crystal & symmetry & functional & result \\
\hline
Mg$_{4}$NiBi$_{2}$ & I4/mcm & DFT (r2SCAN) & unscreened Drude plasma energy 3.55 eV; smallest principal value of unscreened ħω_p 3.47 eV; lowest plasmon excitation energy 13.44 eV; quasi-static Q$_{LSPR}$ (−ε$_{1}$/ε$_{2}$) at 633 nm 0.58; opaque-surface solar absorptance α$_{sol}$ 34 %; light transmittance τ$_{v}$ of a 10 nm layer 24 % \\
LiPd$_{2}$Zn & Fm$\bar{3}$m & DFT (LDA) & average DOS within approximately ±0.2 eV of the Fermi level 0.166 states/eV per atom; Fermi-surface average of v$_{F}$ 10.67 10⁵ m/s \\